tetragonal CoZr2 [I4/mcm] was studied in r2SCAN meta-GGA, where its unit cell volume (12 atoms) equals 220.6 Å³ and its volume per atom equals 18.38 Å³.
Within DFT (PBE), rocksalt ScN [Fm-3m] is found to have a unit cell volume of 92.23 Å³, a number of atoms in the cell of 8 and a volume per atom of 11.53 Å³.
Within PBE+D3, tetragonal ZnMg3O4 [P4/mmm] is found to have a unit cell volume of 76.13 Å³ and a number of formula units Z of 1.
Within r2SCAN+rVV10, trigonal Mg2CaSb2 [P-3m1] is found to have a unit cell volume (5 atoms) of 140.5 Å³.
orthorhombic SbSeCl [Cmc21] was studied in BEEF-vdW, where its unit cell volume (12 atoms) equals 373.7 Å³.
trigonal Ta2HfC3 [P-3m1] was studied in DFT (PBE), where its unit cell volume equals 68.67 Å³, its number of atoms in the cell equals 6 and its volume per atom equals 11.44 Å³.
Within MS2, cubic PtRhMnSc [F-43m] is found to have a unit cell volume (Z = 4) of 249.2 Å³.
Within r2SCAN meta-GGA, hexagonal MoBaO3 [P63/mmc] is found to have a unit cell volume of 278.0 Å³ and a number of formula units Z of 4.
tetragonal Ir2VTiCa [I-4m2] was studied in r2SCAN meta-GGA, where its unit cell volume equals 186.9 Å³ and its number of atoms in the cell equals 10.
Within r2SCAN meta-GGA, orthorhombic ReLa15O16Se4S8 [Pmm2] is found to have a unit cell volume (44 atoms) of 898.9 Å³ and a volume per atom of 20.43 Å³.
Within HSE06 hybrid DFT, tetragonal ZnCuAgSiS4 [I-4] is found to have a unit cell volume (16 atoms) of 315.4 Å³ and a volume per atom of 19.71 Å³.
Within DFT-LDA, hexagonal MoHfN2 [P-6m2] is found to have a unit cell volume (4 atoms) of 42.16 Å³.